## LaMgZn2 (Cmcm)
DFT (PBEsol) results
conventional cell volume (16 atoms): 350.4 Å³
volume per atom: 21.90 Å³

## SnSc4C2Sb (P-6m2)
PET-OMAD-S (machine-learned potential) results
unit-cell volume: 141.2 Å³
number of atoms in the cell: 8
volume per atom: 17.64 Å³

## CoNiSe4 (P21/c)
r2SCAN meta-GGA results
cell volume V (12 atoms): 211.4 Å³

## Ba2GeO4 (I4/mmm)
MACE-MPA-0 (machine-learned potential) results
volume of the conventional unit cell (Z = 2): 216.2 Å³
volume per atom: 15.45 Å³

## SrCoTeO5 (C2/c)
r²SCAN+U results
unit cell volume: 436.5 Å³
number of atoms in the cell: 32
volume per atom: 13.64 Å³

## PtPd3Ta4 (Fmm2)
EAM (force field) results
remark: doubtful: it relaxed to a cell whose proportions differ from the given one's by over 8%
unit-cell volume (Z = 4): 536.1 Å³
volume per atom: 16.75 Å³

## Fe2CuSr3O6 (P4/mmm)
MACE-MPA-0 (machine-learned potential) results
cell volume V: 170.7 Å³
number of atoms in the cell: 12

## MoVTaO8 (Cm)
PET-OMat-S (machine-learned potential) results
unit cell volume (22 atoms): 302.6 Å³
volume per atom: 13.75 Å³

## MoWTe4 (Pmma)
rev-vdW-DF2 results
unit-cell volume: 307.6 Å³
number of formula units Z: 2

## Ag3CaGe (P4mm)
r2SCAN meta-GGA results
unit cell volume: 105.5 Å³
number of atoms in the cell: 5

## CuAg2AsSe4 (I-4)
r2SCAN meta-GGA results
unit cell volume: 389.4 Å³
number of atoms in the cell: 16

## Al4IrCeSi2 (P4/mmm)
r2SCAN meta-GGA results
remark: doubtful
unit cell volume: 143.3 Å³
number of atoms in the cell: 8

## AuMnGe (P4/nmm)
r2SCAN meta-GGA results
conventional cell volume: 105.7 Å³
number of atoms in the cell: 6

## InAlN2 (P4/mmm)
HSE06 hybrid DFT results
unit cell volume: 42.56 Å³
number of atoms in the cell: 4

## GeSi2 (Imma)
GFN1-xTB (tight binding) results
unit cell volume (Z = 4): 272.1 Å³

## GaInP2 (P3m1)
DFT (PBE) results
conventional cell volume: 94.44 Å³
number of atoms in the cell: 4
volume per atom: 23.61 Å³